SbSiSe$_3$ (space group R$\bar{3}$, #148) was studied in r2SCAN+rVV10, where its unit cell volume (hexagonal axes) equals 792.3 Å³ and its number of atoms in the cell equals 30.
Within r2SCAN+rVV10, MgBi$_2$O$_4$ (space group P2$_1$/c, #14) is found to have a unit cell volume of 430.1 Å³ and a number of atoms in the cell of 28.
hexagonal GaInO$_3$ was studied in r2SCAN+D4, where its unit cell volume equals 114.2 Å³ and its number of formula units Z equals 2.
Within r2SCAN+rVV10, TlCdSb (space group Pnma, #62) is found to have a unit cell volume (12 atoms) of 344.2 Å³.
Within HSE06, TlLi$_2$AsO$_4$ (space group I$\bar{4}$2m, #121) is found to have a unit cell volume (16 atoms) of 216.0 Å³.
luzonite AlGa$_3$As$_4$ was studied in r2SCAN, where its unit cell volume equals 182.3 Å³ and its number of formula units Z equals 1.
Within MACE-MPA-0 (machine-learned potential), HfSnTe4 (space group Imma) is found to have a unit cell volume of 827.7 Å³, a number of atoms in the cell of 24 and a volume per atom of 34.49 Å³.
Within r2SCAN, NaTaWN4 (space group P-1) is found to have a unit cell volume of 192.5 Å³ and a number of formula units Z of 2.
AuAg$_2$Ba$_2$ (space group Amm2, #38) was studied in r2SCAN, where its unit cell volume (Z = 2) equals 311.0 Å³.
Within PBE, LuMnSi3 (space group P63/mmc) is found to have a unit cell volume of 155.1 Å³ and a number of atoms in the cell of 10.
AtIBr$_2$ (space group Cmc2$_1$, #36) was studied in PET-MAD-S 1.6+D3(BJ) (machine-learned potential) (remark: doubtful: it relaxed to a cell whose proportions differ from the given one's by over 8%), where its unit cell volume equals 664.4 Å³, its number of formula units Z equals 4 and its volume per atom equals 41.52 Å³.
Within PBEsol, TlAgTe2 (space group I-4m2) is found to have a unit cell volume of 223.8 Å³, a number of formula units Z of 2 and a volume per atom of 27.97 Å³.
Within PBEsol, CdMgLi$_2$P$_2$ (space group P$\bar{4}$m2, #115) is found to have a unit cell volume (6 atoms) of 108.3 Å³.
caesium sulfamate (space group P2$_1$/c, #14) was studied in r2SCAN, where its unit cell volume equals 473.9 Å³, its number of atoms in the cell equals 32 and its volume per atom equals 14.81 Å³.
Within optPBE-vdW, SnAlTe$_3$ (space group P$\bar{3}$1m, #162) is found to have a unit cell volume of 339.6 Å³ and a number of formula units Z of 2.
farringtonite-type cobaltous phosphate was studied in r2SCAN+U, where its unit cell volume (26 atoms) equals 320.3 Å³.
Within rMS-RPBEl, tricobalt nitride (space group P6$_3$22, #182) is found to have a unit cell volume of 76.29 Å³, a number of formula units Z of 2 and a volume per atom of 9.537 Å³.
Within r2SCAN, InCu$_2$BSe$_4$ (space group Aem2, #39) is found to have a unit cell volume of 661.5 Å³ and a number of atoms in the cell of 32.
ScTeI$_7$ (space group P$\bar{1}$, #2) was studied in r2SCAN+rVV10, where its unit cell volume (Z = 4) equals 1435 Å³.
NbTaYGe$_2$ (space group F222, #22) was studied in r2SCAN, where its unit cell volume equals 388.8 Å³ and its number of formula units Z equals 4.
GeSiN2O (space group Cc) was studied in PBE, where its unit cell volume (Z = 4) equals 263.5 Å³ and its volume per atom equals 13.18 Å³.
MgBa$_3$O$_4$ (space group Cmmm, #65) was studied in r2SCAN, where its unit cell volume (Z = 2) equals 300.1 Å³.
Within r2SCAN, Nb3SnB2 (space group P63/mmc) is found to have a unit cell volume (Z = 2) of 180.1 Å³.
half-Heusler MnNiSb was studied in LDA, where its unit cell volume (Z = 4) equals 192.3 Å³.
Al$_2$MoNbTi$_4$ (space group Amm2, #38) was studied in r2SCAN, where its unit cell volume (16 atoms) equals 261.1 Å³ and its volume per atom equals 16.32 Å³.
InScY$_2$N$_4$ (space group R3m, #160) was studied in PBE, where its unit cell volume (hexagonal axes, 24 atoms) equals 325.3 Å³.
Within B3LYP, Na2SrGeS4 (space group R3c) is found to have a unit cell volume (hexagonal axes, Z = 18) of 3554 Å³ and a volume per atom of 24.68 Å³.
Within MACE-MPA-0 (machine-learned potential), Al$_5$ScN$_6$ (space group P3m1, #156) is found to have a unit cell volume of 135.9 Å³ and a number of formula units Z of 1.
Sn$_3$Mg (space group Pm$\bar{3}$m, #221) was studied in r2SCAN, where its unit cell volume equals 102.1 Å³ and its number of formula units Z equals 1.
Within PBE, NbTaSc$_2$Se$_6$ (space group R3, #146) is found to have a unit cell volume (hexagonal axes) of 677.6 Å³, a number of formula units Z of 3 and a volume per atom of 22.59 Å³.
Within HISS, Sn$_2$AgAuCu (space group P3m1, #156) is found to have a unit cell volume of 102.1 Å³ and a number of formula units Z of 1.
Au2SiSe3 (space group Cmc21) was studied in r2SCAN, where its unit cell volume equals 644.4 Å³ and its number of atoms in the cell equals 24.